{"formula": "Sr2Pd6P", "sg": "C2/m, No. 12", "xc": "DFT-r2SCAN", "mean imaginary dielectric constant ε₂ due to interband transitions at wavelengths of 800 to 2500 nm": 28}